Calculated properties

With r2SCAN, we obtain for C₄N₄PtZn (P4₂/mcm, tetragonal) a lowest zone-center optical phonon frequency (negative if imaginary) of 37.00 1/cm. With r²SCAN+rVV10 with HSE06 band edges, we obtain for a Sr atom occupying an Ag lattice site (Sr_{Ag}) in AgCuSiTe₄Zn (I-4, tetragonal) a donor level (0/1+) above Ev of 0.97 eV and a donor level (0/1+) below Ec of 0.01 eV. With r2SCAN, we obtain for Co2AlSi (P4/mmm) a total magnetic moment per atom of 0.31 Bohr magnetons per atom. With r2SCAN, we obtain for Ge₃Y₅ (P6₃/mcm, hexagonal) a wavenumber shift per unit pressure of the highest-lying mode of 4.4 cm-1/GPa, a −∂ln ν/∂ln V for the topmost phonon mode of 1.52, a lowest Grüneisen parameter among modes from 50 cm-1 upward of 0.7 and a bulk modulus of 73 GPa. Calculations on NaPaRb₂Te₄ (P2/m, monoclinic) (300 K) with r²SCAN+rVV10 yield a frequency at 50% cumulative lattice thermal conductivity of 33 1/cm and a frequency at 90% cumulative lattice thermal conductivity of 75 1/cm. Calculations on CaCuSF (P4/nmm) with HSE06 yield a calculated energy band gap of 2.90 eV. With r²SCAN+rVV10, we obtain for a 2D sheet of Cl₂Ni (P6₃mc, hexagonal) (1 monolayer) an energy of cleavage of 0.23 J m⁻². Calculations on AlGaSrZn₂ (I4mm, tetragonal) with r2SCAN yield an Al-site Vzz of 0.17 ×10²¹ V/m², an asymmetry parameter η of the Al EFG tensor of 0.00, a size of the Al NMR quadrupolar coupling CQ of 0.610 MHz and a highest Al NQR frequency of 0.183 MHz. With r2SCAN, we obtain for MgSi (Cmcm, orthorhombic) a real permittivity ε′ at 633 nm of 16 and an imaginary dielectric function ε2(633 nm) of 14. Calculations on Cl on O's site next to interstitial H in α-Al2O3 (R-3c) with PBE0 yield an E_bind (Cl_{O}• + Hᵢ• ⇌ (Cl_{O}-Hᵢ)••, energy cost of separating the pair) of 0.28 eV and an E_bind (Cl_{O}• + Hᵢ′ ⇌ (Cl_{O}-Hᵢ)×, energy cost of separating the pair) of 0.85 eV. With r²SCAN+rVV10 with HSE06 band edges, we obtain for a hexagonal Mg (0001)/orthorhombic BaSiN₂ (010) stack (remark: this method failed a lab check: a barrier's change between two metals on one substrate) an Ec − EF at the interface of 3.67 eV and an EF − Ev at the interface of 0.466 eV. With r²SCAN+rVV10, we obtain for C₁₃H₁₄Co (Pc, monoclinic) a Co-site Vzz of -12.9 ×10²¹ V/m², an asymmetry parameter η of the Co EFG tensor of 0.71, a size of the Co NMR quadrupolar coupling CQ of 131 MHz and a highest Co NQR frequency of 26.6 MHz. Calculations on CrSiF₆·4H₂O (P2₁/c, monoclinic) with HSE06 yield a high-frequency dielectric constant of 2.07, a n of 1.44, a double refraction of 0.045, a reflectivity below the band gap of 0.032 and an electronic dipole polarizability of 11.1 Å³ per formula unit. With r2SCAN, we obtain for Li2Rh3B2 (Pbam) a reflectivity at 450 nm of 42 %, a reflectivity at 550 nm of 49 %, a reflectivity at 633 nm of 49 % and a reflectivity at 650 nm of 49 %. With PBEsol, we obtain for the (010) facet of Al₅Co₂Cu₂Ir (C2/m, monoclinic) (d_slab = 4.0 Å) a calculated energy band gap of 0.00 eV. Calculations on Ba2SrIn (P4/mmm) with PBEsol yield a DOS near EF (about ±0.4 eV) of 1.107 states/eV per atom.